Computed values

We ran r2SCAN+rVV10 on Cs2Pt3USe6 (Fmmm) and found that its C44 is 17.5 GPa, its C55 is 8.4 GPa and its C66 is 12.5 GPa. When ZnNi2O4 (I4_1/amd) is calculated with r2SCAN+U, the G is 69 GPa and the tensile modulus is 184 GPa.